Simulation summary

* Ni4In3Sn3 in P2/c: PET-OMat-S (machine-learned potential) cell volume V 371.1 Å³, number of atoms in the cell 20
* Sr2AgSc2Ge2VO12 in Ibca: r²SCAN cell volume 2094 Å³, number of formula units Z 8
* PdSn4 in Im-3m: r²SCAN cell volume V 263.4 Å³, number of formula units Z 2
* MgVO3 in Cmcm: HSE06 unit cell volume 276.6 Å³, number of formula units Z 4, volume per atom 13.83 Å³
* BaCu2Ge2 in Pnma: r²SCAN volume of the conventional unit cell (Z = 4) 414.8 Å³, volume per atom 20.74 Å³
* C3H3BrN2O3 in P2_1/m: rVV10 volume of the unit cell 280.8 Å³, number of formula units Z 2
* PbCuSeF in P4/nmm: r2SCAN+rVV10 cell volume 144.6 Å³, number of formula units Z 2
* InAlSb2 in P-4m2: MACE-MPA-0+D3(BJ) (machine-learned potential) volume of the unit cell 126.5 Å³, number of atoms in the cell 4
* SmMn6Sn6 in P6/mmm: r²SCAN volume of the unit cell (13 atoms) 259.3 Å³, volume per atom 19.95 Å³
* VOClBr in Imm2: PBE+D3(BJ) conventional cell volume (8 atoms) 156.1 Å³
* HfZrGe4 in P-1: BEEF-vdW cell volume 220.9 Å³, number of formula units Z 2, volume per atom 18.41 Å³
* NbCr6SnGe5 in P-6m2: r²SCAN unit-cell volume 186.0 Å³, number of atoms in the cell 13, volume per atom 14.31 Å³
* La2Au2SbP in P3m1: r²SCAN volume of the unit cell 149.8 Å³, number of atoms in the cell 6
* TaWMo2P4 in Pmm2: SevenNet-l3i5 (machine-learned potential) unit cell volume (8 atoms) 119.5 Å³
* Li3AsSSe3 in Cm: HSE06 volume of the conventional unit cell 367.2 Å³, number of formula units Z 2, volume per atom 22.95 Å³
* TaCo4Ga3 in R-3m: r²SCAN volume of the unit cell (hexagonal axes) 295.7 Å³, number of formula units Z 3
* TiTaNbIr in F-43m: r²SCAN unit cell volume (16 atoms) 258.2 Å³, volume per atom 16.14 Å³
* TaSiGe in P4/nmm: LDA unit-cell volume (6 atoms) 93.26 Å³
* MnO in R-3m: rigid-ion Morse (force field) (remark: doubtful) conventional cell volume (hexagonal axes) 65.65 Å³, number of formula units Z 3, volume per atom 10.94 Å³
* RbAuI4 in P2_1/c: optB86b-vdW conventional cell volume (Z = 2) 482.3 Å³
* SbCr2AlO6 in R3: HSE06 unit cell volume (hexagonal axes, 30 atoms) 313.8 Å³
* Hf3C2N in P-3m1: vdW-DF-C09 unit cell volume (6 atoms) 72.43 Å³
* Zn2TeS in P4/mmm: MACE-MPA-0 (machine-learned potential) cell volume (4 atoms) 81.58 Å³, volume per atom 20.39 Å³
* MgTbNi in Cmcm: PBEsol conventional cell volume 244.0 Å³, number of atoms in the cell 12, volume per atom 20.34 Å³
* GeSnS4 in I-4: HSE06 conventional cell volume 323.3 Å³, number of atoms in the cell 12, volume per atom 26.94 Å³
* Pb4SSeTe2 in Pmm2: PET-OMat-S (machine-learned potential) conventional cell volume 256.6 Å³, number of formula units Z 1, volume per atom 32.07 Å³
* CuIr in P4/mmm: PBEsol unit cell volume 25.70 Å³, number of atoms in the cell 2, volume per atom 12.85 Å³
* La2Au3Cu in Pmm2: MACE-MPA-0 (machine-learned potential) volume of the unit cell (6 atoms) 143.1 Å³
* MoFe2B4 in Immm: r²SCAN volume of the conventional unit cell 117.2 Å³, number of atoms in the cell 14, volume per atom 8.370 Å³
* PrLuO3 perovskite: r²SCAN cell volume V 288.6 Å³, number of formula units Z 4, volume per atom 14.43 Å³
* RuRh3 in Cmmm: r²SCAN unit cell volume 109.3 Å³, number of formula units Z 2, volume per atom 13.66 Å³
* Li4ZnCl6 in Cc: r²SCAN conventional cell volume (Z = 4) 962.7 Å³